Simulation summary

r²SCAN with HSE06 band edges gives a film of Ru on 4H-SiC(0001) (remark: this method failed its lab check) an n-type barrier height of 2.06 eV and a p-type barrier height of 1.07 eV.
r²SCAN+rVV10 with HSE06 band edges predicts that P4/mmm Sr2Nb5O9(001) on R-3m LiCoO2(10-14) (remark: this method failed a lab check: a barrier's change between two metals on one substrate) has an n-type barrier height of 1.09 eV and a p-type barrier height of 3.16 eV.
r²SCAN+rVV10 with HSE06 band edges gives P42/mnm IrO2(110) on P42/mnm SnO2(100) (remark: this method failed a lab check: a barrier's change between two metals on one substrate) an n-type barrier height of 0.359 eV and a p-type barrier height of 2.49 eV.
r²SCAN+rVV10 with HSE06 band edges gives KAlF4(001) covered by NiGe(001) (remark: this method failed a lab check: a barrier's change between two metals on one substrate) an n-type barrier height of 5.53 eV and a p-type barrier height of 4.17 eV.